ThOI2 (#160) by r2SCAN+D3(BJ)-ATM => cell volume (hexagonal axes) 350.1 Å³, number of formula units Z 3, volume per atom 29.17 Å³
Hf3N2O3 (Cmc21) by r2SCAN => cell volume 443.0 Å³, number of formula units Z 4, volume per atom 13.84 Å³
CoPtNi2Al4 (P4mm) by PET-OMat-S (machine-learned potential) => cell volume (Z = 1) 100.8 Å³, volume per atom 12.59 Å³
intermetallic Mg4Pt2Au3 (#12) by r2SCAN => cell volume 297.9 Å³, number of formula units Z 2, volume per atom 16.55 Å³
MnRhIr2Si2 (manganese rhodium iridium silicide) (#11) by r2SCAN => cell volume 166.9 Å³, number of formula units Z 2
TaIrSi (tantalum iridium silicide) (#62) by MS1 => cell volume (12 atoms) 174.2 Å³
intermetallic LaCuAuAg (#160) by SevenNet-l3i5 (machine-learned potential) => cell volume (hexagonal axes, 12 atoms) 262.7 Å³
MgNi3C (magnesium nickel carbide) (#221) by LDA => cell volume 52.00 Å³, number of formula units Z 1
TaW3Mo4Ru4Pt4 (#71) by r2SCAN => cell volume (Z = 2) 479.6 Å³
intermetallic Mg5Au2 (#194) by r2SCAN => cell volume 554.1 Å³, number of formula units Z 4, volume per atom 19.79 Å³
ordered AlSe0.75S0.25 (#156) by PET-MAD-S 1.6+D3(BJ) (machine-learned potential) => cell volume (8 atoms) 192.5 Å³, volume per atom 24.07 Å³
NaZnP (sodium zinc phosphide) (#129) by r2SCAN => cell volume (Z = 2) 111.5 Å³, volume per atom 18.58 Å³
ZnGaAsS (#160) by HSE06+D3 => cell volume (hexagonal axes) 248.9 Å³, number of atoms in the cell 12, volume per atom 20.74 Å³
Pt2Co4Ni3IrAl10 (Cm) by MACE-MPA-0 (machine-learned potential) => cell volume 503.6 Å³, number of formula units Z 2
NaBeZn3P3 (sodium beryllium zinc phosphide) (#8) by PBEsol => cell volume 275.8 Å³, number of formula units Z 2
Zr6SiBi2 (#189) by r2SCAN => cell volume (Z = 1) 202.7 Å³
ScInO3 (R3c) by PBE => cell volume (hexagonal axes) 377.2 Å³, number of formula units Z 6
intermetallic RuCoNi (#107) by SevenNet-l3i5 (machine-learned potential) => cell volume (Z = 2) 70.41 Å³, volume per atom 11.74 Å³
intermetallic CaCu4Zn2 (#139) by r2SCAN+D4 => cell volume 201.4 Å³, number of atoms in the cell 14
AuCu (P-6m2) by CHGNet 0.3.0 (machine-learned potential) => cell volume (Z = 1) 30.50 Å³
Ba2SrRuO6 (barium strontium ruthenium oxide) (#87) by PET-OMat-S (machine-learned potential) (remark: not the ground state) => cell volume (Z = 2) 319.9 Å³
ordered K0.5Na0.5MgBi (#99) by vdW-DF2 => cell volume (6 atoms) 203.0 Å³, volume per atom 33.83 Å³
Ga3NSb2 (#8) by PET-OMAD-S (machine-learned potential) => cell volume 256.3 Å³, number of formula units Z 2
Sc2GaN3 (scandium gallium nitride) (#164) by PBEsol => cell volume (6 atoms) 63.34 Å³
intermetallic ScZr3 (#187) by HSE06 => cell volume 95.22 Å³, number of formula units Z 1, volume per atom 23.81 Å³
Zn3V2O8 (zinc vanadium oxide) (#12) by PBEsol => cell volume 314.1 Å³, number of atoms in the cell 26, volume per atom 12.08 Å³
L12 ScAl3 (Pm-3m) by optB88-vdW => cell volume (4 atoms) 69.04 Å³
MgAl8 (I4/mmm) by r2SCAN+rVV10 => cell volume (Z = 2) 296.5 Å³, volume per atom 16.47 Å³
C7H5NO5 (#2) by rVV10 => cell volume (Z = 2) 347.1 Å³
ordered Cd0.5Zn0.5WO4 (#3) by PET-MAD-S 1.6 (machine-learned potential) => cell volume 141.0 Å³, number of atoms in the cell 12
w-BN (#186) by r2SCAN => cell volume 23.65 Å³, number of atoms in the cell 4
VGe2 (Fddd) by r2SCAN-L => cell volume 353.3 Å³, number of formula units Z 8